Simulation summary

r2SCAN predicts that AlSi3 [P-1] has a unit cell volume (Z = 8) of 634.2 Å³ and a volume per atom of 19.82 Å³.

PBEsol predicts that In3Al3P4As2 [P3m1] has a unit cell volume of 284.0 Å³ and a number of atoms in the cell of 12.